## LaYCu<sub>2</sub>Ga<sub>6</sub> (Amm2, orthorhombic)
hybrid DFT (HSE06) results
min. optical phonon freq. at Γ (imag. as negative): 75.78 cm⁻¹

## AgCu<sub>2</sub>AsTe<sub>4</sub> (I-42m, tetragonal), biaxially strained by +1.6% in the (001) plane, cell otherwise fixed
PET-OMAD-S (machine-learned potential) results
min. optical phonon freq. at Γ (imag. as negative): 36.54 cm⁻¹